r2SCAN meta-GGA gives ordered Mg0.5Cd0.5Y (No. 99) a volume of the conventional unit cell of 108.5 Å³ and a number of atoms in the cell of 4.

r2SCAN meta-GGA gives RbBO2 (Fd-3m) a volume of the unit cell (Z = 8) of 344.0 Å³.

MACE-MPA-0 (machine-learned potential) predicts that PtPd2Cu9 (No. 123) has a conventional cell volume of 155.2 Å³, a number of formula units Z of 1 and a volume per atom of 12.94 Å³.

r2SCAN meta-GGA predicts that NaTlF4 (P3) has a cell volume V (18 atoms) of 214.6 Å³ and a volume per atom of 11.92 Å³.

BLYP+D3(BJ) predicts that Zn5S2SeTe2 (No. 8) has a volume of the unit cell of 462.1 Å³ and a number of formula units Z of 2.

DFT (PBEsol) predicts that AuCu2Al3 (No. 123) has a unit-cell volume of 85.21 Å³ and a number of atoms in the cell of 6.

r2SCAN meta-GGA predicts that RuSi4P4 (P1) has a volume of the unit cell (Z = 1) of 151.2 Å³.

r2SCAN+rVV10 gives MnGe2Se4 (No. 62) a unit cell volume of 693.3 Å³, a number of formula units Z of 4 and a volume per atom of 24.76 Å³.